Formula  Symmetry  Theory  Result
Lu3IrO7  P21/m  r2SCAN meta-GGA  hole mass (at 2° from c) 2.9 m_e; hole mass (along b) 3.2 m_e; hole mass (at 2° from the normal to the bc plane) 47 m_e
platinum triiodide  C2/c  r2SCAN+rVV10  hole mass (at 4° from c) 1.6 m_e; hole mass (along b) 2.6 m_e; hole mass (at 4° from the normal to the bc plane) 4.9 m_e
Tl3ErBi2Se6  C2/m  r2SCAN+rVV10  hole mass (at 6° from the normal to the ab plane) 0.48 m_e; hole mass (at 6° from a) 1.0 m_e; hole mass (along b) 1.2 m_e
BaMnAsF  P4/nmm  r2SCAN meta-GGA  hole mass (in the ab plane) 0.48 m_e
vanadium(II) fluoride  P42/mnm  r2SCAN+U  hole mass (in the ab plane) 4.8 m_e; hole mass (along c) 11 m_e
C11H19Cl2NO3RuS2  P-1  r2SCAN+rVV10  hole mass (along b) 10 m_e
MgZnTi2O6  R3  r2SCAN meta-GGA  hole mass (in the ab plane) 3.1 m_e; hole mass (along c) 2.6 m_e
SrZnNiF6  P-31c  r2SCAN+U  hole mass (in the ab plane) 31 m_e
CsBeVO4  Pnma  r2SCAN meta-GGA  hole mass (along b) 1.2 m_e; hole mass (along c) 1.4 m_e
CsBa2Mn2F11  I4/mmm  r2SCAN+U  hole mass (in the ab plane) 12 m_e
Na4PdP2S8  P-1  r2SCAN meta-GGA  hole mass (along [011]) 1.4 m_e; hole mass (at 15° from [11−1]) 1.6 m_e; hole mass (at 16° from a) 9.1 m_e
LiPbNpBr6  P-31c  r2SCAN+rVV10  hole mass (in the ab plane) 27 m_e; hole mass (along c) 26 m_e